the Ba2TeF2 (101) surface (space group I4/mmm, #139) (half a plane of Te termination above F, from the bulk band edges) was studied in HSE06 hybrid DFT, where its valence band maximum below the vacuum level equals 5.50 eV.
Within r2SCAN meta-GGA, ZnCu6Mn (space group C2/m, #12) is found to have a modulus of rigidity of 56.7 GPa, a Young's modulus E of 150 GPa, a Poisson's ratio of 0.33, a density ρ of 8.62 g/cm³, a K of 143 GPa and an A^U of 2.0.
AlCuRh (space group P-3m1, #164) was studied in DFT (PBEsol) (remark: doubtful: the cell is unstable against strain in DFT), where its stiffness matrix element C11 equals 293.8 GPa, its stiffness matrix element C12 equals 158.5 GPa, its stiffness matrix element C13 equals 104.1 GPa, its stiffness matrix element C33 equals 351.1 GPa and its stiffness matrix element C44 equals 11.30 GPa.
Within r2SCAN with HSE06 band edges, a Li atom occupying a Ca lattice site in β-CaSiO3 (space group P-1, #2) (crystallographic site 2i, (x, y, z) = (0.03, 0.25, 0.01)) (remark: further charges may be stable) is found to have a charge-state transition level (0/-1) referenced to the VBM of 2.02 eV and a charge-state transition level (0/-1) under the CBM of 4.64 eV.
Bi2MgTe4 (space group R-3m) (at 300 K) was studied in r2SCAN+rVV10, where its a-axis κph within one 100 nm crystallite equals 1.5 W/mK, its grain-interior phonon thermal conductivity parallel to b at 100 nm grain size equals 1.5 W/mK and its phonon thermal conductivity in the c direction inside one 100 nm grain equals 0.40 W/mK.
Within r2SCAN meta-GGA, BiTlO3 (space group Pna2_1, #33) is found to have a bulk elastic modulus of 75 GPa.
Within r2SCAN meta-GGA, In2Pd9Y (space group P4/mmm, #123) is found to have a mean Bader atomic volume of yttrium of 13.1 Å³, a mean Bader atomic volume of palladium of 17.1 Å³ and a mean Bader atomic volume of indium of 14.7 Å³.
Within r2SCAN meta-GGA, AlDyGe (space group Cmcm, #63) is found to have an absorptive part ε2 of the interband dielectric function averaged from 800 to 2500 nm of 24.
the RuBa2O2Se2 (111) surface (space group C2/m, #12) (O termination above Se, from the bulk band edges) was studied in r2SCAN meta-GGA, where its surface EA equals 3.04 eV.
Within r2SCAN + spin-orbit coupling, RbK2VBr6 (space group R3) is found to have an orbital moment μL of V for spins parallel to the c axis of 0.007 Bohr magnetons and an orbital moment μL of V for spins parallel to the a axis of -0.034 Bohr magnetons.
Within TM, Ba4Mg3Ag (space group P4/mmm) is found to have a DOS within ~0.4 eV of EF of 1.003 states/eV per atom.
Within r2SCAN meta-GGA, Al16Co3Sc4 (space group P4/mmm, #123) is found to have an absorptive part ε2 of the interband dielectric function averaged from 800 to 2500 nm of 36.
Bi2In4S9 (space group P-3c1) was studied in strained cells' levels (r2SCAN, without spin-orbit coupling), where its conduction-band deformation potential equals 3.0 eV.
C12H16AgBF4N4O2 (space group P-4, #81) was studied in r2SCAN+rVV10, where its valence-band separation Ev1 − Ev2 equals 0.00 eV.
Within r2SCAN+rVV10, Er3TbBr6 (space group P2/m, #10) (remark: 4f moments left out) is found to have a magnetization M of 0.00 μB/atom.
Within r2SCAN+rVV10, amorphous In0.56Sn0.37Ge0.07O1.72 (remark: a learned potential made the glass; this method failed its lab check; its conductivities tend to be low) is found to have a thermal conductivity (Allen-Feldman, 600 K) of 0.892 W/mK.
Within r2SCAN with HSE06 band edges, Nb on Sr's site in Sr2NbN3 (space group C2/c) (site 8f at 0.23 0.12 0.42, in the growth that favours it most) is found to have an E_form at the VBM (q = +3) of -3.94 eV, an E_form at the VBM (q = 0) of 3.18 eV and an E_form at the VBM (q = -1) of 6.20 eV.
Within DFT (PBEsol), Sc4TiVNi6 (space group C2/m) is found to have a wavenumber of the lowest-lying optical phonon at the Brillouin zone centre (negative if imaginary) of 31.33 cm⁻¹.
amorphous silicon lanthanum oxynitride (Si0.54La0.46O0.885N0.59) was studied in HSE06 hybrid DFT (remark: a learned potential made the glass), where its computed energy gap including band tails equals 4.106 eV.
Within r2SCAN meta-GGA, CaSbF5 (space group P2_1/c, #14) is found to have a highest infrared-active longitudinal optical mode frequency of 555 cm⁻¹.
TaK2FrTe4 (space group I-42m, #121) was studied in r2SCAN+rVV10 shifted to the HSE06 gap, where its computed onset energy in excess of the band gap Eg equals 0.05 eV, its direct absorption edge (α = 10 μm⁻¹) equals 2.45 eV, its direct optical absorption coefficient α at λ = 589 nm equals 2.5 per μm and its η_max of an ideal 0.5 μm thick solar cell (direct transitions only) equals 22.9 %.
Within r2SCAN meta-GGA, monoclinic MoZnO4 (at 600 kelvin) is found to have a lattice contribution to the thermal conductivity parallel to a of 2.2 W/mK, a κph ∥ b of 1.3 W/mK and a c-axis lattice thermal conductivity of 3.0 W/mK.
La4Sb3N2 (space group C2/m) was studied in r2SCAN+rVV10, where its interband contribution to ε2 at 0.5 eV equals 12, its interband contribution to ε2 at 0.75 eV equals 8.4, its interband contribution to ε2 at 1 eV equals 6.5, its interband contribution to ε2 at 1.25 eV equals 5.4, its interband contribution to ε2 at 1.5 eV equals 5.3 and its interband contribution to ε2 at 2 eV equals 5.8.
A thin film exposing the (10-10) face of Ga6RhSr2 (about 10 Å thick, orientation given in the ordered crystal's axes, with tin in place of the outermost gallium) was studied in r2SCAN meta-GGA, where its work function Φ equals 3.14 eV.
AgYSSe (space group Cmm2, #35) (ε_[010] = +0.75%, uniaxial) was studied in r2SCAN+D3(BJ)-ATM (remark: doubtful), where its static εr equals 17.1.
Within r2SCAN+rVV10 with HSE06 band edges, niobium(110) on lead(II) oxide (001) is found to have an n-type Schottky barrier of 0.57 eV.
Within r2SCAN meta-GGA, Ce3BaK2O8 (space group R3m, #160) is found to have an effective mass of electrons in the (001) plane of 42 m0.
Within Tersoff (force field), SiGe (space group P-6m2, #187) (external pressure of 3 GPa) is found to have a volume per atom of 20.6 Å³ per atom.
Within r2SCAN meta-GGA, Al2S3 (space group Cc) is found to have a density-of-states mass of conduction electrons of 1.9 m0, an effective density of states for electrons at T = 300 K of 6.5e+19 cm^-3, a gap to the next-higher conduction band of 0.30 eV, a hole effective mass of 1.8 m0, a hole DOS mass mdh of 3.9 m0 and a valence-band effective DOS at 300 K of 1.9e+20 cm^-3.
Within r2SCAN+U, Ga2MnTeO8 (space group Cmmm, #65) (at 300 kelvin) is found to have an a-axis κph within one 100 nm crystallite of 15 W/mK, a grain-interior phonon thermal conductivity parallel to b at 100 nm grain size of 7.5 W/mK and a phonon thermal conductivity in the c direction inside one 100 nm grain of 17 W/mK.
Within r2SCAN with HSE06 band edges, a missing Ti atom in TiMg3BaN4 (space group Cm, #8) (at the chemical potential limit most favorable to the defect) (remark: further charges may be stable) is found to have an E_form at the VBM (q = +2) of 2.95 eV, an E_form at the VBM (q = +1) of 4.11 eV, an E_form at the VBM (q = 0) of 5.59 eV, an E_form at the VBM (q = -1) of 7.39 eV, an E_form at the VBM (q = -2) of 8.47 eV and an E_form at the VBM (q = -3) of 10.07 eV.
Within DFT-LDA, Sn2SiGeS4Se4 (space group P1, #1) (remark: doubtful: the gap is so narrow that the bands may be inverted) is found to have a CBM effective mass of 0.52 m0.